Calculations on Cs2Pb2O3 (space group No. 199) with r2SCAN meta-GGA yield a unit cell volume (28 atoms) of 759.9 Å³.

Calculations on AgMn(IO3)4 (space group No. 2) with r2SCAN+rVV10 yield a cell volume V (36 atoms) of 516.6 Å³.